Simulation summary

1. HgCd2SeTe2 [Cm, no. 8]: HSE12s cell volume 397.2 Å³, number of atoms in the cell 12
2. B2 MgAg [Pm-3m]: GGA-PBE unit cell volume 37.03 Å³, number of formula units Z 1
3. CrNaO2 [C2/m, no. 12]: GGA-PBE volume of the unit cell (8 atoms) 83.29 Å³, volume per atom 10.41 Å³
4. cubic Sc2O3: GGA-PBE cell volume V (Z = 16) 974.3 Å³, volume per atom 12.18 Å³
5. TaGaO2 [Cmcm, no. 63]: r²SCAN unit cell volume (Z = 40) 2390 Å³, volume per atom 14.94 Å³
6. CoNi2Hg [P4/mmm]: WC unit cell volume (4 atoms) 51.02 Å³
7. In4CdP4S [R3m, no. 160]: HSE cell volume (hexagonal axes) 770.4 Å³, number of atoms in the cell 30, volume per atom 25.68 Å³
8. In2B2AsP3 [Fmm2, no. 42]: MACE-MPA-0 (machine-learned potential) (remark: doubtful: it relaxed to a cell whose proportions differ from the given one's by over 8%) unit cell volume (32 atoms) 596.9 Å³, volume per atom 18.65 Å³